Laboratory data

formula, source, unit cell volume [Å³]
"Fe2Mo (MgZn2 type, P63/mmc, Z = 4, X-ray diffraction)", experimental, 150.8
"InBi (P4/nmm, 4 atoms per cell, 351 K)", experimental, 121.3